Simulation summary

| Formula | Space group | System | Method | Remark | Result | measured |
|---|---|---|---|---|---|---|
| Ni2In-type strontium fluoride | - | p-type carriers | r2SCAN + spin-orbit coupling | - | S (300 K, doping 1e+18 cm⁻³) 698 uV/K; S (300 K, doping 1e+19 cm⁻³) 500 uV/K; S (300 K, doping 1e+20 cm⁻³) 306 uV/K; S (300 K, doping 1e+21 cm⁻³) 140 uV/K | - |
| radium gold chloride (RaAu2Cl6) | Immm, #71 | - | HSEsol | - | calculated E_gap 0.00 eV | - |
| Yb2CuGe4O12 | P-1, #2 | at a temperature of 600 K | r²SCAN | - | lattice thermal conductivity κ_L of an individual 100 nm crystallite along the a axis 1.8 W/m·K; intragranular κ_lat along the b axis (grain size 100 nm) 2.0 W/m·K; single-grain lattice thermal conductivity κ_l (c axis, 100 nm grain) 1.9 W/m·K | - |
| indium gallium nitride (InGa2N3) | Cc, #9 | - | HSE | - | calculated smallest direct gap 1.90 eV | - |
| calcium copper chromium sulfide (CaCuCrS3) | P2_1/m, #11 | - | r²SCAN | - | ΔE_f -1.28 eV per atom | - |
| Rb3OI | P63/mmc | - | r2SCAN+rVV10 | - | one-dimensional rms displacement of Rb atoms at 298 K 0.187 Å; one-dimensional rms displacement of O atoms at 298 K 0.137 Å; one-dimensional rms displacement of I atoms at 298 K 0.174 Å | - |
| Mg2MnB6 | Pbam | - | r²SCAN | - | Mn 3d orbital occupancy per atom 5.7; DOS-weighted average of E − E_F over occupied Mn 3d states -2.99 eV; B 2p orbital occupancy per atom 2.8; DOS-weighted average of E − E_F over occupied B 2p states -4.43 eV | - |
| V-Ni-Sn compound V2Ni9Sn | P4/mmm, #123 | - | r2SCAN + spin-orbit coupling | - | magnetocrystalline anisotropy energy 0.080 meV per magnetic atom; spin part of the magnetisation 0.13 T | - |
| titanium gallium nitride (Ti3Ga2N) | P4_132, #213 | - | r²SCAN | - | electronic DOS at the Fermi energy 0.62 per eV per atom | - |
| potassium indium iodide (K3InI4) | I4/mmm, #139 | under uniaxial strain of +3% in the [100] direction, other dimensions fixed | r²SCAN | - | calculated minimum direct band gap 2.623 eV | - |
| CaCl2-type platinum dioxide | - | n-type carriers | HSE06 + spin-orbit coupling | - | S (300 K, doping 1e+18 cm⁻³) -730 uV/K; S (300 K, doping 1e+19 cm⁻³) -532 uV/K; S (300 K, doping 1e+20 cm⁻³) -335 uV/K; S (300 K, doping 1e+21 cm⁻³) -146 uV/K | - |
| Mg2RuIrZn2 | Cm | 2 + 2 superlattice | r²SCAN | - | calculated E_gap 0.00 eV | - |
| sphalerite zinc telluride | - | pressure: 4 GPa | GGA-PBEsol | doubtful | directionally averaged lattice thermal conductivity κ_L at 300 K 19.47 W/m·K; average κ_L at 300 K (isotopically pure) 20.86 W/m·K | ZnTe (cubic, F-43m) at ambient pressure: thermal conductivity 0.18 W/(cm K) (300 K) |
| magnesium chromium cobalt boride (MgCrCo2B4) | Pmmm, #47 | - | rVV10 | - | ΔE_f -0.25 eV per atom | - |
| Co-Ni-Pt compound Co3Ni2Pt2 | C2/m, #12 | - | r²SCAN | - | ρλ along the worst axis 10.3 ×10⁻¹⁶ Ω m²; spin polarisation of the current 48 % | - |
| Pnnm RuAs2(010) on Pm-3m K3AuO(110) | - | - | r2SCAN+rVV10 | - | work of separation W_sep 0.519 J/m2; minimum distance across the interface d_min 3.34 Å; interface dipole potential step ΔV 3.06 eV | - |
| La4GeBi | P21/m | - | r²SCAN | - | mean atomic volume 32.2 Å3/atom | - |
| W-Fe-Co compound WFeCo2 | Fm-3m, #225 | - | r²SCAN | - | reflectivity (450 nm) 54 %; reflectivity (550 nm) 54 %; reflectivity (633 nm) 54 %; reflectivity (650 nm) 53 % | - |
| LaScS2 | P4/mmm | - | rev-vdW-DF2 | - | electronic density of states near the Fermi level (within about 0.2 eV) 0.674 states/eV per atom; average band velocity magnitude at E_F 5.389 10⁵ m/s | - |
| Be2Ge2AsP3(001) surface | C2, #5 | terminated by half a layer of As over Be | r²SCAN | - | mean specific surface energy 1.17 J/m2; energy of the lowest unoccupied surface state below the CBM 0.43 eV; tensile surface stress averaged over both faces and all in-plane directions 2.9 N/m | - |
| Mn-Fe-Co-Al compound Mn2FeCoAl8 | I4/mmm, #139 | - | r²SCAN | doubtful | alloy formation enthalpy from the P4/mmm parent compounds MnFeAl4 and MnCoAl4 -2.558 meV per atom | - |
| indium arsenate (InAsO4) | Cmcm, #63 | - | GGA-PBEsol | - | lowest Γ-point phonon frequency excluding acoustic modes (imaginary reported as negative) 85.32 cm⁻¹; mean electronic dielectric constant ε_∞ 3.795; directionally averaged lattice thermal conductivity κ_L at 300 K 8.751 W/m·K; average κ_L at 300 K (isotopically pure) 8.758 W/m·K; n_∞ (orientational average) 1.948 | - |
| B1 magnesium oxide | - | Al_{Mg}–Sc_{Mg} | HSE | - | (+/2+) thermodynamic transition level above the valence band edge 5.77 eV; (+/2+) thermodynamic transition level below the conduction band edge 0.77 eV | - |
| scandium magnesium boride (ScMgB4) | Immm, #71 | - | r²SCAN | - | ρλ along the worst axis 37.3 ×10⁻¹⁶ Ω m² | - |